Simulation summary

Compound; Space group; Theory; Remark; Result
rock-salt GeSe; Fm-3m; r²SCAN; -; "cell volume 177.4 Å³; number of atoms in the cell 8; volume per atom 22.17 Å³"
NiAs-type AlAs; P63/mmc; r²SCAN; -; cell volume (4 atoms) 72.56 Å³
Li3OF; R-3c, No. 167; r²SCAN; -; cell volume (hexagonal axes, Z = 6) 272.1 Å³
Cd2Au4Sr; I4/mmm, No. 139; r²SCAN; -; "cell volume 295.0 Å³; number of formula units Z 2"
Ti7HfSi8; Pmmm, No. 47; vdW-DF2; -; "cell volume 257.2 Å³; number of formula units Z 1"
Au3Zr2Cd; P4/mmm, No. 123; r²SCAN; -; cell volume (Z = 1) 116.4 Å³
MgGeB2O6; R-3, No. 148; r²SCAN; -; "cell volume (hexagonal axes) 261.0 Å³; number of atoms in the cell 30"
Mg2Ba2Sb3; C2/m, No. 12; HSE; -; "cell volume 959.8 Å³; number of atoms in the cell 28; volume per atom 34.28 Å³"
CuHSe; Ama2, No. 40; PET-OMAD-S (machine-learned potential); -; cell volume (12 atoms) 170.6 Å³
Pt2Fe; Cmcm, No. 63; r²SCAN; -; "cell volume 173.4 Å³; number of atoms in the cell 12"
Fe4SbAs; Imma; r²SCAN; doubtful; cell volume (24 atoms) 366.6 Å³
Bi2Pb3Te6; C2/m, No. 12; r2SCAN+rVV10; -; "cell volume (Z = 2) 777.3 Å³; volume per atom 35.33 Å³"
silicon monotelluride; R3m, No. 160; optB86b-vdW; -; "cell volume (hexagonal axes) 150.4 Å³; number of formula units Z 3"
MnSrCl5; C2/c, No. 15; r2SCAN+U+rVV10; -; "cell volume 743.4 Å³; number of formula units Z 4"
strontium azide; Fddd, No. 70; r²SCAN; -; cell volume (56 atoms) 835.0 Å³
TcMnCl6; R3, No. 146; r2SCAN+rVV10; -; cell volume (hexagonal axes, 24 atoms) 569.5 Å³
AlAgZr2; I4/mmm, No. 139; AM05; -; "cell volume (8 atoms) 152.1 Å³; volume per atom 19.01 Å³"
Tl4RbBr5; Cmcm, No. 63; rev-vdW-DF2; -; cell volume (Z = 4) 1373 Å³
Cu3PdNi2P6; R-3, No. 148; r²SCAN; -; "cell volume (hexagonal axes) 501.3 Å³; number of formula units Z 3"
tantalum ditelluride; Fmm2, No. 42; rev-vdW-DF2; -; cell volume (Z = 4) 339.8 Å³
tetraindium triselenide; R-3m, No. 166; PET-MAD-S 1.6 (machine-learned potential); -; cell volume (hexagonal axes, 21 atoms) 551.0 Å³
PtWZr6; I4/mmm, No. 139; GAM; -; cell volume (16 atoms) 337.7 Å³
rock-salt cesium bromide; -; GGA-PBEsol; -; "cell volume (8 atoms) 373.0 Å³; volume per atom 46.63 Å³"
Zr7Ba6CsO21; R-3, No. 148; r²SCAN; -; "cell volume (hexagonal axes, Z = 3) 1573 Å³; volume per atom 14.98 Å³"
Pd3Sc4; R-3m, No. 166; SOGGA11; -; "cell volume (hexagonal axes) 432.8 Å³; number of atoms in the cell 21"
MoW2; P4/mmm, No. 123; HSE; -; "cell volume 94.12 Å³; number of atoms in the cell 6"
AlCa7; Fm-3m, No. 225; r²SCAN; -; "cell volume 1210 Å³; number of formula units Z 4"
Ca2Pd6Sn; C2/m; r²SCAN; -; cell volume (Z = 2) 343.4 Å³
WCu2Te4; P-421c, No. 114; rev-vdW-DF2; -; cell volume (Z = 10) 2118 Å³
SnPb2ZnS4; C2/m, No. 12; r²SCAN; doubtful: it relaxed to a cell whose proportions differ from the given one's by over 8%; "cell volume 396.3 Å³; number of formula units Z 2; volume per atom 24.77 Å³"
Ga2PtNiLa; P4/nmm, No. 129; r²SCAN; -; "cell volume (10 atoms) 185.3 Å³; volume per atom 18.53 Å³"
Na4P2Se6; Cmce, No. 64; r2SCAN+rVV10; -; cell volume (Z = 4) 1226 Å³